DFT results

r2SCAN predicts that Au7 Rh1 (Fm3̄m, cubic) has a ΔE_hull of 71 meV atom⁻¹, an E_coh of 3.60 eV per atom, a DOS at the Fermi level of 0.59 per eV per atom, an unrenormalized Sommerfeld coefficient γ0 of 11.12 mJ/(mol K²), a density ρ of 18.07 g/cm³ and a formation energy with SOC of 0.059 eV per atom.